r2SCAN gives LiBrO3 [P6_3] a net moment of 0.00 μB/formula unit. rev-vdW-DF2 predicts that Y3C4I2 [C2] has a net moment of 0.00 μB/formula unit. r2SCAN predicts that Co24Fe5 [I-43m] has a net moment of 57.86 μB/formula unit. r2SCAN+U predicts that MnKRb2O4 [Imm2] (remark: the magnetic order is undecided) has a net moment of 2.0 μB/formula unit.